First-principles data

formula & space group & method & ΔHf [eV/atom] \\
\hline
PbCdSe₂ & P4/nmm, #129 & GAM & -0.37 \\